First-principles data

According to PET-MAD-S 1.6 (machine-learned potential), La2O3 (R-3) has a unit cell volume (hexagonal axes) of 563.1 Å³ and a number of formula units Z of 6. At the DFT-r2SCAN level, Mg5Ga3 (C2/m) shows a unit cell volume (32 atoms) of 637.4 Å³. According to DFT-r2SCAN, Bi2CrInO6 (R3, rhombohedral) has a conventional cell volume (hexagonal axes) of 395.7 Å³ and a number of formula units Z of 3. At the DFT-PBEsol level, InGa3AsSb3 (Amm2) shows a conventional cell volume of 455.8 Å³ and a number of atoms in the cell of 16. According to DFT-r2SCAN, SrCaCl2F2 (P4/nmm, tetragonal) has a unit-cell volume of 221.4 Å³, a number of atoms in the cell of 12 and a volume per atom of 18.45 Å³. According to DFT-r2SCAN, SmMn2Sn2 (I4/mmm, tetragonal) has a conventional cell volume of 240.0 Å³, a number of formula units Z of 2 and a volume per atom of 24.00 Å³. At the DFT-HSE06 level, Sc2CoPd (P4/mmm, tetragonal) shows a unit cell volume of 68.68 Å³ and a number of formula units Z of 1. At the vdW-DF2 level, ScRuZn5 (P4/mmm, tetragonal) shows a unit cell volume of 127.9 Å³ and a number of atoms in the cell of 7. At the DFT-PBE level, Ba2HfVO6 (P4/mmm, tetragonal) shows a cell volume (Z = 1) of 135.8 Å³. According to r²SCAN+rVV10, potassium germanium chloride (KGeCl3) (P213, cubic) has a unit-cell volume of 629.8 Å³, a number of atoms in the cell of 20 and a volume per atom of 31.49 Å³. At the DFT-PBE level, Fe2Ni2H (P4/mmm, tetragonal) shows a cell volume V (Z = 1) of 47.55 Å³. According to EAM (force field), WMo3 (Pmma, orthorhombic) has a cell volume V (8 atoms) of 126.0 Å³. According to SevenNet-0 (machine-learned potential), BaLa5Se8 (I-4, tetragonal) has a volume of the conventional unit cell of 782.6 Å³ and a number of atoms in the cell of 28. At the DFT (LDA) level, TiCo5 (F-43m, cubic) shows a unit cell volume of 262.8 Å³ and a number of atoms in the cell of 24. At the DFT-r2SCAN level, CaBN (I4/mmm, tetragonal) shows a volume of the unit cell of 166.9 Å³ and a number of formula units Z of 4. According to AM05, La2S2Te (Immm) has a volume of the unit cell (10 atoms) of 354.4 Å³.